Calculated properties

compound, space group, case, functional, remark, solution energy referenced to the solute chemical potential at saturation [eV], solute relaxation volume [Å³ per solute atom]
Mn5Si3-type Nb5Si3, -, dilute B_Si center, r²SCAN, -, 1.58, -6.2
CrB-type ZrSi, -, Ga in dilute solid solution, r²SCAN, it replaces Si, -0.15, 2.8
TaAs, I4_1md, Al in dilute solid solution, r²SCAN, it replaces As, 1.93, 2.1